First-principles data

| Formula | Symmetry | Theory | Result |
|---|---|---|---|
| AuCu2Zn | I-4m2, no. 119 | LAK | unit cell volume (Z = 2) 115.3 Å³ |
| γ-Sn3N4 | - | revPBE+D3 | unit cell volume 742.6 Å³; number of atoms in the cell 56 |